DFT results

r2SCAN predicts that jeppeite (potassium hexatitanate) has a rigidity modulus of 60 GPa and a Young's modulus (Y) of 155 GPa. Experimentally, it has a Young's modulus of 274 GPa (single crystal, 298 K, whisker, along its axis).
r2SCAN gives Ga3Ge2Mg8 in Cmmm, no. 65 a maximum ρλ over the transport axes of 110 ×10⁻¹⁶ Ω m².
r2SCAN+rVV10 shifted to the HSE06 gap gives CeSTeTl in R3m, no. 160 a computed optical absorption onset relative to E_g of 0.79 eV, a photon energy hν at the 10 per micron onset of direct absorption of 4.33 eV, a linear absorption coefficient (direct transitions, 589 nm) of 0.00 per μm and an ideal solar cell efficiency for a 0.5 μm thick absorber with direct absorption only of 3.7 %.
r2SCAN gives the (0001) surface of In2Te in P-3m1 (5.5 Å film) a surface energy of 0.26 J m⁻².